Simulation summary

With DFT-r2SCAN, we obtain for orthorhombic Sr12Co5MnGa6As6O18 (space group C222) a magnetic moment of 0.0 μ_B/atom.